Formula, Space group, Case, Method, Result
CsKC4N6, C2/c, -, r²SCAN shifted to the HSE06 gap, RI (long-wavelength limit) 1.65; electronic part of the relative permittivity (εel) 2.73; index of refraction at 589 nm 1.68; birefringence in the long-wavelength limit 0.259; birefringence at a wavelength of 589 nm 0.280; Vd 35
ZnAl2Te3Se, P1, holes, HSE06 with spin–orbit coupling, maximum PF/τ at 300 K with a Seebeck coefficient of at least 100 μV/K in magnitude 6.4 ×10¹⁰ W/(m K² s)